Computed values

HSE06 hybrid DFT gives C9H9BN6O3 (P63/m) a computed band gap of 4.5 eV.
r2SCAN meta-GGA gives La2MgIn (P4/mmm) (remark: metallic, and in good metals electrons carry most of the heat) a K/G of 2.02, a longitudinal sound velocity of 3.57 km s⁻¹, a transverse sound velocity of 1.95 km s⁻¹, an average sound velocity of 2.17 km s⁻¹, a Debye temperature T_D of 205 K and a minimum phonon thermal conductivity of 0.42 W/mK.
r²SCAN+rVV10 predicts that AlN(11-20) [P6_3mc] covered by NiSi2(110) [Fm-3m] has a minimum interfacial distance of 1.83 Å and an interfacial dipole energy of 1.52 eV.
r²SCAN+SOC gives BaPdF6 (Fm-3m) a computed minimum direct band gap of 2.613 eV.
DFT (PBEsol) predicts that La2Ir4GaSi3 (P-4m2) has a DOS within ~0.4 eV of E_F of 0.556 states/eV per atom.
r2SCAN meta-GGA gives CaCu2Ga (R-3m) a worst-axis resistivity scaling figure of merit ρ_0 × λ of 28.0 ×10⁻¹⁶ Ω m².
r2SCAN meta-GGA predicts that BaAu6Al2Sn2 (P-1) has an average Bader charge of Ba of 1.44 e, an average Bader charge of Au of -1.05 e, an average Bader charge of Al of 1.93 e and an average Bader charge of Sn of 0.50 e.
r²SCAN+rVV10 predicts that CdTcCl6 (P-31m) has an asymptotic Curie temperature of -39 K.
r2SCAN meta-GGA predicts that Sc8CuGa2 (C2/m) has a mean Bader atomic volume of scandium of 15.7 Å^3, a mean Bader atomic volume of copper of 35.4 Å^3 and a mean Bader atomic volume of gallium of 35.4 Å^3.
r2SCAN meta-GGA gives ilmenite-type magnesium metagermanate (R-3) a specific heat c at T = 300 K of 0.615 kJ/(kg K).
r2SCAN meta-GGA predicts that Ti2GeN (R-3m) has a real part of the dielectric function at 633 nm of 1.4 and an imaginary part of the dielectric function at 633 nm of 19.
HSE06 hybrid DFT gives N vacancy in YWN3 (C2/c) (site 8f at 0.13 0.24 0.15) (remark: further charges may be stable) a (+1/+2) thermodynamic transition level above the valence band edge of 0.93 eV, a (+1/+2) thermodynamic transition level below the conduction band edge of 2.45 eV, a (0/+1) thermodynamic transition level above the valence band edge of 2.62 eV and a (0/+1) thermodynamic transition level below the conduction band edge of 0.75 eV.